At the DFT (r2SCAN) level, ZrAu3Zn2 (space group P-3m1) shows a Zr 4d electron count per atom (filled states) of 3.4, an occupied Zr 4d band centre relative to EF of -2.83 eV, an Au 5d electron count per atom (filled states) of 9.7, an occupied Au 5d band centre relative to EF of -5.19 eV, a Zn 3d electron count per atom (filled states) of 10 and an occupied Zn 3d band centre relative to EF of -7.75 eV. According to r2SCAN+U+rVV10, Tutton salt (NH4)2Ni(SO4)2·6H2O has a N 2p electron count per atom (filled states) of 4.2, a normalized first moment of the occupied N 2p projected density of states about the VBM of -6.94 eV, a H 1s electron count per atom (filled states) of 0.4, a normalized first moment of the occupied H 1s projected density of states about the VBM of -7.15 eV, a Ni 3d electron count per atom (filled states) of 8.2 and a normalized first moment of the occupied Ni 3d projected density of states about the VBM of -1.68 eV. At the r2SCAN+rVV10 level, AuAsTe2 (space group P2) shows an Au 5d electron count per atom (filled states) of 9.7, a normalized first moment of the occupied Au 5d projected density of states about the VBM of -3.68 eV, an As 4s electron count per atom (filled states) of 1.9, a normalized first moment of the occupied As 4s projected density of states about the VBM of -10.84 eV, an As 4p electron count per atom (filled states) of 3.0 and a normalized first moment of the occupied As 4p projected density of states about the VBM of -4.18 eV. According to DFT (r2SCAN), LaCoRhSn2 (space group P4/nmm, no. 129) has a Rh 4d electron count per atom (filled states) of 8.4, an occupied Rh 4d band centre relative to EF of -2.48 eV, a Sn 5s electron count per atom (filled states) of 1.4, an occupied Sn 5s band centre relative to EF of -7.75 eV, a Sn 5p electron count per atom (filled states) of 2.7 and an occupied Sn 5p band centre relative to EF of -2.96 eV. According to DFT (r2SCAN), Ba2Ir2GaSn3 (space group Cm, no. 8) has a Ba 5p electron count per atom (filled states) of 6.0, an occupied Ba 5p band centre relative to EF of -13.77 eV, an Ir 5d electron count per atom (filled states) of 8.3, an occupied Ir 5d band centre relative to EF of -2.39 eV, a Ga 4s electron count per atom (filled states) of 1.3 and an occupied Ga 4s band centre relative to EF of -6.39 eV. At the DFT (r2SCAN) level, CrMnPt14 (space group P4/mmm, no. 123) shows a Cr 3d electron count per atom (filled states) of 4.8, an occupied Cr 3d band centre relative to EF of -2.26 eV, a Mn 3d electron count per atom (filled states) of 5.5, an occupied Mn 3d band centre relative to EF of -2.94 eV, a Pt 5d electron count per atom (filled states) of 8.9 and an occupied Pt 5d band centre relative to EF of -3.47 eV. At the DFT (r2SCAN) level, YPdCuZn (space group R3m, no. 160) shows an Y 4d electron count per atom (filled states) of 2.2, an occupied Y 4d band centre relative to EF of -2.43 eV, a Pd 4d electron count per atom (filled states) of 9.4, an occupied Pd 4d band centre relative to EF of -3.45 eV, a Cu 3d electron count per atom (filled states) of 9.8 and an occupied Cu 3d band centre relative to EF of -3.29 eV. At the r2SCAN+rVV10 level, C24H20Cl2O2 (space group P-1) shows a C 2p electron count per atom (filled states) of 2.8, a normalized first moment of the occupied C 2p projected density of states about the VBM of -4.78 eV, a H 1s electron count per atom (filled states) of 0.7, a normalized first moment of the occupied H 1s projected density of states about the VBM of -5.20 eV, an O 2p electron count per atom (filled states) of 4.6 and a normalized first moment of the occupied O 2p projected density of states about the VBM of -3.48 eV. At the DFT (r2SCAN) level, BaGeO3 (space group C2/c, no. 15) shows a Ba 5p electron count per atom (filled states) of 5.9, a normalized first moment of the occupied Ba 5p projected density of states about the VBM of -10.65 eV, a Ge 4s electron count per atom (filled states) of 0.5, a normalized first moment of the occupied Ge 4s projected density of states about the VBM of -6.76 eV, a Ge 4p electron count per atom (filled states) of 1.0 and a normalized first moment of the occupied Ge 4p projected density of states about the VBM of -3.65 eV. At the DFT (r2SCAN) level, Na3Sm2YS6 (space group C2/m, no. 12) shows a Sm 5d electron count per atom (filled states) of 1.8, an Y 4d electron count per atom (filled states) of 1.7, a S 3p electron count per atom (filled states) of 4.9 and a normalized first moment of the occupied S 3p projected density of states about the VBM of -1.42 eV. At the r2SCAN+rVV10 level, Li2Po (space group Fm-3m) shows a Po 6p electron count per atom (filled states) of 5.3 and a normalized first moment of the occupied Po 6p projected density of states about the VBM of -1.45 eV. At the r2SCAN+rVV10 level, In5Te3 (space group Cmcm) shows an In 5s electron count per atom (filled states) of 1.5, an occupied In 5s band centre relative to EF of -4.08 eV, an In 5p electron count per atom (filled states) of 1.4, a Te 5s electron count per atom (filled states) of 1.8, an occupied Te 5s band centre relative to EF of -11.03 eV and a Te 5p electron count per atom (filled states) of 4.2. At the r2SCAN+rVV10 level, SrYAuTeSe2 (space group Cmcm, no. 63) shows an Y 4d electron count per atom (filled states) of 1.9, an Au 5d electron count per atom (filled states) of 9.7, a normalized first moment of the occupied Au 5d projected density of states about the VBM of -4.45 eV, a Te 5s electron count per atom (filled states) of 1.8, a normalized first moment of the occupied Te 5s projected density of states about the VBM of -11.48 eV and a Te 5p electron count per atom (filled states) of 4.8. At the r2SCAN+rVV10 level, InSnSb (space group P3m1) shows an In 5s electron count per atom (filled states) of 1.4, an occupied In 5s band centre relative to EF of -4.87 eV, an In 5p electron count per atom (filled states) of 1.6, a Sn 5s electron count per atom (filled states) of 1.5, an occupied Sn 5s band centre relative to EF of -7.05 eV and a Sn 5p electron count per atom (filled states) of 2.4. At the r2SCAN+U level, TiGeMoO6 (space group P-31c, no. 163) shows a Ti 3d electron count per atom (filled states) of 1.8, a normalized first moment of the occupied Ti 3d projected density of states about the VBM of -4.25 eV, a Ge 4s electron count per atom (filled states) of 0.6, a normalized first moment of the occupied Ge 4s projected density of states about the VBM of -8.54 eV, a Ge 4p electron count per atom (filled states) of 0.9 and a normalized first moment of the occupied Ge 4p projected density of states about the VBM of -5.77 eV. According to DFT (r2SCAN), Fe7B3 (space group P6_3mc, no. 186) has a Fe 3d electron count per atom (filled states) of 6.7, an occupied Fe 3d band centre relative to EF of -2.88 eV, a B 2p electron count per atom (filled states) of 2.8 and an occupied B 2p band centre relative to EF of -4.48 eV.